First-principles data

Calculations on NiCoO2 (R-3m) with HISS yield a cell volume V (hexagonal axes) of 112.3 Å³ and a number of atoms in the cell of 12.
Calculations on TiBr2F (Immm) with r2SCAN+U+rVV10 yield a cell volume (Z = 2) of 185.5 Å³ and a volume per atom of 23.19 Å³.
Calculations on Ba7Al4Sb9 (Pmmn) with r2SCAN+rVV10 yield a cell volume V (Z = 2) of 1413 Å³ and a volume per atom of 35.33 Å³.
Calculations on rhombohedral cesium germanium chloride (R3m) with DFT (PBEsol) yield a conventional cell volume (hexagonal axes) of 456.6 Å³ and a number of atoms in the cell of 15.
With DFT (r2SCAN), we obtain for Yb2Al3Sn3 (Cmmm) a volume of the unit cell (Z = 2) of 349.8 Å³.
Calculations on Ga6AlN7 (I-4m2) with DFT (PBEsol) yield a conventional cell volume (28 atoms) of 314.9 Å³ and a volume per atom of 11.24 Å³.
Calculations on CuC4P3 (Ima2) with rev-vdW-DF2 yield a volume of the unit cell (Z = 4) of 568.6 Å³.
Calculations on defect chalcopyrite HgAl2Se4 (I-4) with PET-OMAD-S (machine-learned potential) yield a cell volume V (Z = 2) of 354.0 Å³.
Calculations on In3GaP4 (R3m) with DFT (PBE) yield a volume of the unit cell (hexagonal axes, 24 atoms) of 608.3 Å³ and a volume per atom of 25.35 Å³.
With WC, we obtain for Rb2CdCl2Br2 (I4/mmm) a unit cell volume (Z = 2) of 464.1 Å³ and a volume per atom of 33.15 Å³.
With DFT (PBEsol), we obtain for CaYNi2Ga2 (P4mm) a cell volume V of 112.6 Å³ and a number of atoms in the cell of 6.
Calculations on PbSnSe2 (P4/mmm) with PET-OMat-S (machine-learned potential) yield a volume of the unit cell (4 atoms) of 115.9 Å³.
Calculations on Sc2ZnO4 (R3m) with DFT (PBE) yield a conventional cell volume (hexagonal axes) of 264.8 Å³ and a number of formula units Z of 3.
With DFT (r2SCAN), we obtain for Fe5Co2Ni5 (C2/m) a unit cell volume of 268.0 Å³ and a number of atoms in the cell of 24.
With DFT (LDA), we obtain for AlBN2 (R3m) a cell volume (hexagonal axes) of 96.05 Å³ and a number of atoms in the cell of 12.
Calculations on BC8 silicon with r2SCAN+rVV10 yield a cell volume V (16 atoms) of 292.2 Å³.
With r2SCAN+rVV10, we obtain for NaU2Cl6 (P-3) a cell volume V (Z = 1) of 213.7 Å³ and a volume per atom of 23.74 Å³.
Calculations on ordered Sn0.5Ge0.5O2 (P21/c) with MACE-MPA-0 (machine-learned potential) yield a unit cell volume of 133.1 Å³, a number of atoms in the cell of 12 and a volume per atom of 11.09 Å³.
Calculations on ordered Al0.125In0.875 (P-6m2) with DFT (PBEsol) yield a volume of the conventional unit cell of 197.3 Å³ and a number of atoms in the cell of 8.
Calculations on NaTcO4 (P21/c) with r2SCAN+rVV10 yield a volume of the conventional unit cell (24 atoms) of 353.5 Å³.
With r2SCAN+D3(BJ)-ATM+SOC, we obtain for Te5S (P1) a volume of the conventional unit cell (Z = 1) of 200.5 Å³.
With DFT (PBEsol), we obtain for LaAs3O8 (Cm) a cell volume V (24 atoms) of 301.8 Å³.
Calculations on Sr2Zn4AlSn3 (P-4m2) with hybrid DFT (HSE06) yield a cell volume V (10 atoms) of 235.7 Å³.
Calculations on ZrCr5P3 (P21/m) with DFT (r2SCAN) yield a cell volume of 242.6 Å³, a number of formula units Z of 2 and a volume per atom of 13.48 Å³.